Calculations on Bi(0001) on Sc2Si2O7(110) (thortveitite structure) with r²SCAN+rVV10 yield a spacing of 2.92 Å.
Calculations on the Ag(001)–SiC(10−10) (4H structure) interface with r²SCAN+rVV10 yield a spacing of 1.80 Å.
With r²SCAN+rVV10, we obtain for the CoAl(110)–Al2O3(01−12) (corundum structure) interface a spacing of 1.96 Å.
With r²SCAN+rVV10, we obtain for the W(110)–LaAlO3(11−20) (rhombohedral perovskite structure) interface a spacing of 2.16 Å.
Calculations on the TaN(100)–monolayer ZrSe2 interface with r²SCAN+rVV10 yield a spacing of 2.66 Å, a work function of the contact of 3.15 eV and a change of vacuum level on adding the sheet of 1.84 eV.
With r²SCAN+rVV10, we obtain for Nb(110) on Al2O3(01−12) (corundum structure) a spacing of 2.05 Å.
With r²SCAN+rVV10, we obtain for the Sb(0001)–NaCl(110) (rock salt structure) interface a spacing of 2.98 Å.
Calculations on the Ti(0001)–HfC(110) (rock salt structure) interface with r²SCAN+rVV10 yield a spacing of 1.35 Å.
With r²SCAN+rVV10, we obtain for Ti(0001) on MgO(001) (rock salt structure) a spacing of 2.18 Å.
With r²SCAN+rVV10, we obtain for the Ag(001)–ZrO2(−111) (baddeleyite structure) interface a spacing of 1.93 Å.
With r²SCAN+rVV10, we obtain for the Na(110)–ZrO2(001) (baddeleyite structure) interface a spacing of 1.59 Å.
With r²SCAN+rVV10, we obtain for CuAu(101) on Y2SiO5(001) (X2 oxyorthosilicate structure) a spacing of 2.15 Å.